DFT results

* VGaSe2O8 in P21/c, No. 14: r²SCAN+U+rVV10 volume of the unit cell 609.1 Å³, number of formula units Z 4
* In4P3Sb in R3m, No. 160: r²SCAN unit cell volume (hexagonal axes) 671.0 Å³, number of atoms in the cell 24
* ScTiGe in P4/nmm: r²SCAN unit cell volume 111.5 Å³, number of atoms in the cell 6
* TlSbF8 in Amm2, No. 38: r²SCAN unit cell volume 274.8 Å³, number of formula units Z 2
* Cu2SrO3 in Cmmm, No. 65: r²SCAN+U cell volume (Z = 2) 158.6 Å³, volume per atom 13.22 Å³
* Si7Ge in Cm, No. 8: GFN1-xTB (tight binding) conventional cell volume 356.9 Å³, number of formula units Z 2
* TiZnMgGeN4 in I-4, No. 82: r²SCAN unit-cell volume 190.2 Å³, number of atoms in the cell 16
* Tl3SeF in P21/m, No. 11: PET-MAD-S 1.6 (machine-learned potential) unit cell volume 288.8 Å³, number of formula units Z 2, volume per atom 28.88 Å³
* Ti2CN in P4/mmm: AM05 volume of the conventional unit cell 38.19 Å³, number of formula units Z 1
* Y3NiAl5 in P-62m: GGA-PBEsol cell volume 176.3 Å³, number of formula units Z 1, volume per atom 19.59 Å³
* B1 ScN: r²SCAN cell volume 91.61 Å³, number of atoms in the cell 8
* Bi3C4O8Cl5 in P1, No. 1: r²SCAN+D4 unit cell volume 350.8 Å³, number of formula units Z 1
* Sc3Te in Pm-3m, No. 221: GGA-PBE unit cell volume 90.80 Å³, number of formula units Z 1, volume per atom 22.70 Å³
* GaInSb2 in Cm, No. 8: GGA-PBEsol cell volume 197.1 Å³, number of atoms in the cell 8
* α-OsP4: MACE-MPA-0 (machine-learned potential) cell volume (Z = 2) 152.8 Å³
* SnHfGe2O8 in I-4, No. 82: MACE-MPA-0+D3(BJ) (machine-learned potential) volume of the conventional unit cell (24 atoms) 251.0 Å³, volume per atom 10.46 Å³
* La2CdZnP2O2 in P-4m2: MACE-MPA-0 (machine-learned potential) volume of the conventional unit cell 152.0 Å³, number of atoms in the cell 8
* AlLaO3 in Imma, No. 74: SevenNet-l3i5 (machine-learned potential) volume of the unit cell 222.9 Å³, number of atoms in the cell 20
* RuTh2Cl2 in R-3m, No. 166: r²SCAN+rVV10 unit cell volume (hexagonal axes) 414.3 Å³, number of atoms in the cell 15
* NaNCO in R3m: vdW-DF-cx conventional cell volume (hexagonal axes) 173.8 Å³, number of atoms in the cell 12
* SnZnN2 in Pca21, No. 29: PET-MAD-S 1.6 (machine-learned potential) conventional cell volume (16 atoms) 217.4 Å³, volume per atom 13.59 Å³
* MgScTi2N in P4/mmm: MS-PBEl cell volume V 80.03 Å³, number of formula units Z 1, volume per atom 16.01 Å³
* AlGaZnS2O2 in C2, No. 5: HSE unit cell volume (Z = 2) 232.4 Å³, volume per atom 16.60 Å³
* Al2InN3 in I-4m2, No. 119: GGA-PBEsol unit cell volume 143.7 Å³, number of formula units Z 2, volume per atom 11.97 Å³
* Ti5GeTe2 in I4/mcm: r²SCAN unit cell volume 557.8 Å³, number of atoms in the cell 32
* GaAlCu2S4 in I-4, No. 82: LDA unit cell volume 283.7 Å³, number of formula units Z 2
* Ga8P5N2Sb in R3m, No. 160: GGA-PBEsol conventional cell volume (hexagonal axes, 48 atoms) 901.4 Å³, volume per atom 18.78 Å³
* SnSi5Ge4 in Imm2, No. 44: HSE cell volume (20 atoms) 448.9 Å³
* CaZnCl4 in I41/a: PET-MAD-S 1.6 (machine-learned potential) cell volume V 560.6 Å³, number of formula units Z 4
* GaInSTe in Fmmm, No. 69: PET-OMat-S (machine-learned potential) volume of the conventional unit cell 904.1 Å³, number of formula units Z 8, volume per atom 28.25 Å³
* Rb2PoCl6 in I4/m, No. 87: HSE conventional cell volume 596.5 Å³, number of atoms in the cell 18
* Cu2Ru2ZrY in P3m1, No. 156: GGA-PBEsol cell volume (12 atoms) 193.6 Å³, volume per atom 16.14 Å³